First-principles data

Calculations on bismutocolumbite (bismuth orthoniobate) with r2SCAN meta-GGA yield an electron mass (along b) of 1.1 m_e, an electron mass (along a) of 1.6 m_e and an electron mass (along c) of 2.1 m_e.

Calculations on trigonal NiCo26K [P-3] with r2SCAN meta-GGA yield a density of 7.60 g/cm³, a cohesive energy of 4.53 eV/atom and a states at Fermi level of 0.74 per eV per atom.

Calculations on tetragonal NbRb3O4 [I-42m] with DFT (PBEsol) yield a hole mass (harmonic mean over directions) of 3.443 m_e, a shear modulus (Hill average) of 8.91 GPa, a Young's modulus (Hill average) of 24.42 GPa, an elastic constant C11 of 42.39 GPa and an elastic constant C12 of 24.71 GPa.

With r2SCAN+rVV10, we obtain for triclinic PdYF6 [P-1] a density of 4.58 g/cm³, an energy above competing phases of 127 meV/atom and a cohesive energy of 4.66 eV/atom.

With DFT-LDA, we obtain for tetragonal Al2AuZr2 [P4/mbm] a density of states within about 0.2 eV of the Fermi level of 0.373 states/eV per atom.

Calculations on orthorhombic Ga4Cu5Ca2 [Fmmm] with r2SCAN meta-GGA yield a unscreened plasma energy of free electrons of 4.20 eV, a least unscreened plasma energy over polarisations of 4.08 eV, a lowest plasmon of 13.25 eV, a plasmonic quality −ε1/ε2 at 633 nm of 0.49, a sunlight absorbed by an opaque piece of 35 % and a daylight through a 10 nm film of 29 %.

With optPBE-vdW, we obtain for Ga5N2Sb3 [Cm] (remark: doubtful: it includes the strain energy of another functional's geometry) an energy of formation of 0.1 eV/atom.

Calculations on tetragonal AlGa4Sb4As [I-4m2] with MS0 yield a mean electron mass of 0.03 m_e.

Calculations on the monoclinic SnLi2S3 (001) surface [C2/c] (top layer a half-occupied layer of Li, then 3 S, from the bulk band edges) with HSE06 hybrid DFT yield a surface ionization energy of 5.1 eV.

With r2SCAN meta-GGA, we obtain for trigonal Al2Bi2Cs2O7 [P-3m1] a mean electron mass of 0.77 m_e.

With r2SCAN meta-GGA, we obtain for tetragonal InZrHfSc [P4/nmm] a field gradient Vzz (Sc) of -1.52 ×10²¹ V/m², a field gradient's asymmetry (Sc) of 0.01, a quadrupole coupling size (Sc) of 8.09 MHz, a highest NQR line (Sc) of 1.73 MHz, a field gradient Vzz (Hf) of 1.73 ×10²¹ V/m² and a field gradient's asymmetry (Hf) of 0.43.

With r2SCAN+U and HSE06, we obtain for trigonal lithium hexafluoromanganate(IV) [P-3m1] an electronic permittivity of 2.45, an ionic permittivity of 4.84, a refractive index of 1.56, a birefringence of 0.023, a reflectance below the gap of 0.048 and an electronic polarisability of 7.03 Å³ per formula unit.